At the r2SCAN level, ZnHg3S4 in I-42m shows a cell volume V (16 atoms) of 387.4 Å³ and a volume per atom of 24.21 Å³.
At the HSE06 level, GaZn2NO2 in Cmc21 shows a volume of the conventional unit cell (24 atoms) of 283.0 Å³.
According to PBEsol, B2SbAs in P-4m2 has a unit-cell volume (Z = 1) of 62.89 Å³.
According to r2SCAN+rVV10, SnO4 in I41/amd has a cell volume (Z = 4) of 307.8 Å³ and a volume per atom of 15.39 Å³.
According to r2SCAN, MnEuOS in P63mc has a volume of the unit cell of 150.6 Å³ and a number of atoms in the cell of 8.
According to PET-MAD-S 1.6 (machine-learned potential), Ga4SbP4As in R3m has a unit cell volume (hexagonal axes) of 678.1 Å³ and a number of atoms in the cell of 30.
At the HSEsol level, BeK2Rb2P2 in R-3m shows a unit cell volume (hexagonal axes, 21 atoms) of 697.6 Å³ and a volume per atom of 33.22 Å³.
According to LDA, alpha-SnS in Pnma has a unit cell volume (8 atoms) of 184.3 Å³.
According to MACE-MPA-0 (machine-learned potential), BeZnSTe in Cm has a cell volume (16 atoms) of 338.2 Å³ and a volume per atom of 21.14 Å³.
At the LDA level, Sb4Se4TeS in C2/m shows a cell volume of 521.2 Å³, a number of atoms in the cell of 20 and a volume per atom of 26.06 Å³.
According to PET-MAD-S 1.6+D3(BJ) (machine-learned potential), Sr4TeSe3 in I4/mmm has a cell volume of 1020 Å³, a number of formula units Z of 4 and a volume per atom of 31.87 Å³.
According to PBEsol, Sc5AsTe4 in Immm has a conventional cell volume (Z = 2) of 470.2 Å³.
At the PBEsol level, MgCdTe2 in P4/mmm shows a unit cell volume (4 atoms) of 105.5 Å³.
At the r2SCAN level, MoNb4Ta4 in I4/mmm shows a conventional cell volume (18 atoms) of 318.4 Å³.
At the PBEsol level, Al2LuY3O9 in P31m shows a unit-cell volume (15 atoms) of 186.3 Å³.
At the PBEsol level, AlFe2Ti in P4/mmm shows a cell volume (Z = 1) of 47.88 Å³ and a volume per atom of 11.97 Å³.
According to PBEsol, Ca4GeP in P4/mmm has a volume of the unit cell (6 atoms) of 166.3 Å³.
At the r2SCAN+rVV10 level, Al4NiAg3 in P4/mmm shows a unit cell volume of 119.9 Å³, a number of formula units Z of 1 and a volume per atom of 14.99 Å³.
At the r2SCAN+U level, TiCrCuO4 in P21 shows a unit cell volume (14 atoms) of 146.2 Å³.
At the r2SCAN level, Au8Ag3Sr3 in Immm shows a volume of the unit cell (Z = 2) of 627.5 Å³ and a volume per atom of 22.41 Å³.
At the r2SCAN+U level, Mg30CuSrO32 in P4/mmm shows a conventional cell volume (64 atoms) of 613.1 Å³.
At the CHGNet 0.3.0 (machine-learned potential) level, VTaO4 in Cmmm shows a cell volume V of 138.6 Å³ and a number of atoms in the cell of 12.
According to PET-OMat-S (machine-learned potential), HfNbV2O8 in Pmmm has a cell volume V of 139.3 Å³ and a number of formula units Z of 1.
According to PBEsol, orthorhombic zinc monoantimonide has a conventional cell volume (Z = 8) of 380.1 Å³.